Task: estimate the PBEsol on HSE06 bands result for conduction electrons in zircon-type ZrSiO4.
Answer: drift mobility at 300 K 5.2 cm²/Vs, density-of-states-weighted mobility at 300 K 170 cm²/Vs, carrier diffusion coefficient at 300 K 0.13 cm²/s, transport lifetime τ_tr at 300 K 9.0 fs, percentage of resistivity due to acoustic-phonon scattering, rounded to the nearest 5 percent 5 and conductivity mass (300 K) 3.1 m_e

Task: estimate the PBEsol on HSE06 bands result for conduction electrons in hexagonal GaInO3.
Answer: drift mobility at 300 K 360 cm²/Vs, density-of-states-weighted mobility at 300 K 42 cm²/Vs, carrier diffusion coefficient at 300 K 9.3 cm²/s, transport lifetime τ_tr at 300 K 50 fs, percentage of resistivity due to acoustic-phonon scattering, rounded to the nearest 5 percent 0.00 and conductivity mass (300 K) 0.25 m_e

Task: estimate the PBEsol on HSE06 bands + SOC result for conduction electrons in chalcopyrite CdSiP2.
Answer: drift mobility at 300 K 520 cm²/Vs, density-of-states-weighted mobility at 300 K 110 cm²/Vs, carrier diffusion coefficient at 300 K 13 cm²/s, transport lifetime τ_tr at 300 K 100 fs, percentage of resistivity due to acoustic-phonon scattering, rounded to the nearest 5 percent 20 and conductivity mass (300 K) 0.36 m_e

Q: What does PBEsol on HSE06 bands + SOC give for electrons in CuBS2 (I-42d)?
A: The drift mobility at 300 K is 820 cm²/Vs, the density-of-states-weighted mobility at 300 K is 230 cm²/Vs, the carrier diffusion coefficient at 300 K is 21 cm²/s, the transport lifetime τ_tr at 300 K is 200 fs, the percentage of resistivity due to acoustic-phonon scattering, rounded to the nearest 5 percent is 30 and the conductivity mass (300 K) is 0.43 m_e.

Task: estimate the PBEsol on HSE06 bands result for conduction electrons in rutile SnO2.
Answer: drift mobility at 300 K 390 cm²/Vs, density-of-states-weighted mobility at 300 K 43 cm²/Vs, carrier diffusion coefficient at 300 K 10 cm²/s, transport lifetime τ_tr at 300 K 52 fs, percentage of resistivity due to acoustic-phonon scattering, rounded to the nearest 5 percent 0.00 and conductivity mass (300 K) 0.23 m_e